First-principles data

compound & space group & theory & remark & result \\
\hline
AuIrTi4 & #123 & PET-OMAD-S (machine-learned potential) & doubtful: it relaxed to a cell whose proportions differ from the given one's by over 8% & conventional cell volume (6 atoms) 93.93 Å³; volume per atom 15.66 Å³ \\
Lu2Si3V & #194 & r2SCAN & - & unit cell volume (Z = 2) 204.4 Å³ \\
AlGa2LuO6 & #146 & MACE-MPA-0 (machine-learned potential) & - & conventional cell volume (hexagonal axes, Z = 3) 312.7 Å³ \\
Ag4Sn & #87 & r2SCAN & - & cell volume 184.7 Å³; number of formula units Z 2 \\
HfZn3 & #221 & PBEsol & - & unit cell volume 62.81 Å³; number of atoms in the cell 4 \\
CoNbO6Sr2 & #225 & r2SCAN+U & - & conventional cell volume (40 atoms) 469.2 Å³ \\
NbW & #156 & PET-OMAD-S (machine-learned potential) & - & volume of the conventional unit cell 102.6 Å³; number of atoms in the cell 6 \\
Zr9Mo4Ni & P63/mmc & r2SCAN & - & unit cell volume (28 atoms) 565.3 Å³ \\
Fe2TaVO6 & R3 & r2SCAN & - & unit cell volume (hexagonal axes, 30 atoms) 319.5 Å³; volume per atom 10.65 Å³ \\
Ho2PSe & #59 & r2SCAN & - & unit cell volume (8 atoms) 182.8 Å³ \\
C4Nb2TiW & #160 & HSE12s & - & unit-cell volume (hexagonal axes, Z = 3) 251.7 Å³ \\
InN2Sc & #8 & r2SCAN & - & volume of the conventional unit cell 358.2 Å³; number of atoms in the cell 24 \\